Computed values

Q: What does r2SCAN meta-GGA give for a neutral zirconium monovacancy in CoIn2Zr6 (space group P-62m) (3f position, fractional coordinates 0.39, 0, 0, Zr-rich chemical potential)?
A: The unrelaxed formation energy is 2.64 eV and the change of net moment is -0.7 μB.

Q: What does r2SCAN meta-GGA give for a neutral silicon monovacancy in GeSi3Ti2 (space group Pmmn) (Si-rich growth, Wyckoff site 2b at x = 0.25, y = 0.75, z = 0.69)?
A: The unrelaxed formation energy is 0.98 eV and the change of net moment is 0.0 μB.

Task: estimate the r2SCAN meta-GGA result for a neutral oxygen monovacancy in Ba4O12TiZr3 (space group I4mm) (2a site (0, 0, 0.51), O-rich conditions).
Answer: unrelaxed formation energy 6.74 eV

Q: What does r2SCAN meta-GGA give for a neutral iridium monovacancy in Ir3O8Sr2 (space group C2/m) (Wyck. 4h, x/a = 0, y/b = 0.25, z/c = 0.5, Ir-rich chemical potentials)?
A: The unrelaxed formation energy is 5.36 eV and the change of net moment is 1.2 μB.